Q: What does HSE give for TlCuAsCl6 in C2?
A: The calculated band gap is 1.99 eV.

Task: estimate the r²SCAN result for FeRh5Cu2 in I4/mmm.
Answer: average partial charge on iron by Bader partitioning 0.79 e, average partial charge on rhodium by Bader partitioning -0.23 e and average partial charge on copper by Bader partitioning 0.18 e

Task: estimate the r²SCAN + SOC result for electrons in Pd2As in Cmc21 (remark: The undoped crystal's own electrons and holes change the coefficient by 10 μV/K or more up to 10²¹ per cm³ at 300 K, up to 10²¹ at 600 K and up to 10²¹ at 900 K, and the second set's often at heavier doping and lower temperature too. Those values hang on the overlap, and on giving electrons and holes the same relaxation time. r2SCAN can close a real gap. HSE06 gives these bands no gap).
Answer: Seebeck coefficient at 600 K and a carrier concentration of 1e+18 cm⁻³ -4 uV/K, Seebeck coefficient at 600 K and a carrier concentration of 1e+19 cm⁻³ -4 uV/K, Seebeck coefficient at 600 K and a carrier concentration of 1e+20 cm⁻³ -4 uV/K and Seebeck coefficient at 600 K and a carrier concentration of 1e+21 cm⁻³ -6 uV/K

Task: estimate the r²SCAN result for Bi2Cu(SeO3)4 in P2_1/c.
Answer: effective DOS Nv (T = 300 K) 2.5e+20 cm⁻³, ΔE to next VB (same spin) 0.00 eV and energy distance to the opposite-spin VBM 0.50 eV

Task: estimate the r²SCAN result for Ti3RhGe2 in Immm.
Answer: ε″ (interband, 0.5 eV) 53, ε″ (interband, 0.75 eV) 40, ε″ (interband, 1 eV) 32, ε″ (interband, 1.25 eV) 28, ε″ (interband, 1.5 eV) 26 and ε″ (interband, 2 eV) 21

Task: estimate the r²SCAN result for Sc5CCl8 in C2/m.
Answer: Bader volume averaged over Sc sites 10.6 Å^3, Bader volume averaged over C sites 18.8 Å^3 and Bader volume averaged over Cl sites 27.8 Å^3

Task: estimate the r²SCAN+U result for Na2UPuBr8 in P2/m.
Answer: bromine 4p occupation number per atom 5.4 and normalized first moment of the occupied Br 4p projected density of states about the VBM -3.24 eV

Q: What does r²SCAN give for ordered Ba0.5Sr0.5WO4 in I-4m2 (remark: signs depend on the cell's orientation)?
A: The d15 coefficient is 3.6 pC/N and the d31 coefficient is 0.1 pC/N.

Task: estimate the r²SCAN with HSE06 band edges result for Sn on Sb's site in MgAgSb in I-4c2.
Answer: transition level ε(1-/0) measured from the VBM 0.00 eV and transition level ε(1-/0) measured down from the CBM 0.29 eV

Q: What does r²SCAN give for La3Mn4Sn4 in Immm?
A: The lanthanum 5d occupation number per atom is 2.3, the occupied La 5d band centre relative to EF is -2.22 eV, the lanthanum 4f occupation number per atom is 0.2, the occupied La 4f band centre relative to EF is -1.54 eV, the manganese 3d occupation number per atom is 5.5 and the occupied Mn 3d band centre relative to EF is -3.40 eV.

Task: estimate the r²SCAN result for InCmS3 in Pmc2_1.
Answer: cell volume per atom 23.4 Å^3/atom

Q: What does r²SCAN give for cubic zirconia in Fm-3m (remark: has imaginary modes)?
A: The frequency of the most unstable phonon mode is -217 1/cm, the max. phonon frequency is 691 1/cm and the zone-center wavenumber νLO of the highest longitudinal mode is 665 1/cm.
In the lab, ZrO2 (Fm-3m) shows a zone-centre LO phonon of 680 cm⁻¹ (fluorite).